Calculated properties

| Compound | Space group | Method | Result | experiment |
|---|---|---|---|---|
| intermetallic CoRh2Ir2 | No. 71 | DFT (r2SCAN) | shear modulus μ 167 GPa; Young's modulus 422 GPa; ν 0.26; density 16.1 g/cc; bulk modulus 295 GPa; universal anisotropy index (5G_V/GR + KV/KR − 6) 0.35 | - |
| Ba3NiRuSbO9 | No. 164 | r2SCAN+U | shear modulus μ 58.6 GPa; Young's modulus 151 GPa; ν 0.29; density 6.66 g/cc; bulk modulus 120 GPa; universal anisotropy index (5G_V/GR + KV/KR − 6) 0.26 | - |
| intermetallic Sc3Ru4In | No. 166 | DFT (r2SCAN) | shear modulus μ 69.4 GPa; Young's modulus 182 GPa; ν 0.31; density 8.32 g/cc; bulk modulus 160 GPa; universal anisotropy index (5G_V/GR + KV/KR − 6) 0.01 | - |
| intermetallic TiCoIrIn | No. 216 | DFT (r2SCAN) | shear modulus μ 73.7 GPa; Young's modulus 195 GPa; ν 0.33; density 11.4 g/cc; bulk modulus 187 GPa; universal anisotropy index (5G_V/GR + KV/KR − 6) 0.69 | - |
| Tm2Ni3Si5 | Ibam | DFT (r2SCAN) | shear modulus μ 81.8 GPa; Young's modulus 208 GPa; ν 0.27; density 7.49 g/cc; bulk modulus 149 GPa; universal anisotropy index (5G_V/GR + KV/KR − 6) 0.22 | - |
| In2Se | Cmcm | r2SCAN+rVV10 | shear modulus μ 22.3 GPa; Young's modulus 56.8 GPa; ν 0.27; density 6.52 g/cc; bulk modulus 41.5 GPa; universal anisotropy index (5G_V/GR + KV/KR − 6) 2.2 | In2Se (phase not stated): density 6.17 g/cm³ |
| iron cobalt silicide FeCoSi | No. 189 | DFT (r2SCAN) | shear modulus μ 101 GPa | - |
| AcNiRuO6 | P312 | r2SCAN+U | shear modulus μ 51.9 GPa; Young's modulus 139 GPa; ν 0.34; density 6.76 g/cc; bulk modulus 148 GPa; universal anisotropy index (5G_V/GR + KV/KR − 6) 1.1 | - |
| Sc3Hf2N4 | C2/m | DFT (r2SCAN) | shear modulus μ 128 GPa; Young's modulus 314 GPa | - |
| KCuS | Pnma | r2SCAN+rVV10 | shear modulus μ 5 GPa; Young's modulus 13 GPa | - |
| intermetallic SrPtZn2 | No. 62 | DFT (r2SCAN) | shear modulus μ 26.8 GPa; Young's modulus 72.3 GPa; ν 0.35; density 8.41 g/cc; bulk modulus 78.5 GPa; universal anisotropy index (5G_V/GR + KV/KR − 6) 0.42 | - |
| Sc6PdP2Se3 | No. 12 | DFT (r2SCAN) | shear modulus μ 49.0 GPa; Young's modulus 125 GPa; ν 0.27; density 4.71 g/cc; bulk modulus 90.2 GPa; universal anisotropy index (5G_V/GR + KV/KR − 6) 0.64 | - |
| AcSc(BO3)2 | No. 148 | DFT (r2SCAN) | shear modulus μ 48.5 GPa; Young's modulus 130 GPa; ν 0.34; density 5.27 g/cc; bulk modulus 126 GPa; universal anisotropy index (5G_V/GR + KV/KR − 6) 2.4 | - |
| intermetallic Hf3NbCo8 | No. 160 | DFT (r2SCAN) | shear modulus μ 87.2 GPa; Young's modulus 227 GPa; ν 0.30; density 11.3 g/cc; bulk modulus 190 GPa; universal anisotropy index (5G_V/GR + KV/KR − 6) 0.24 | - |
| La2CuAg3Al4 | P-4m2 | DFT (r2SCAN) | shear modulus μ 32.5 GPa; Young's modulus 86.5 GPa; ν 0.33; density 6.18 g/cc; bulk modulus 84.0 GPa; universal anisotropy index (5G_V/GR + KV/KR − 6) 0.45 | - |
| intermetallic ZrTa2Ru3 | No. 123 | DFT (r2SCAN) | shear modulus μ 78.2 GPa; Young's modulus 209 GPa; ν 0.34; density 12.8 g/cc; bulk modulus 209 GPa; universal anisotropy index (5G_V/GR + KV/KR − 6) 0.41 | - |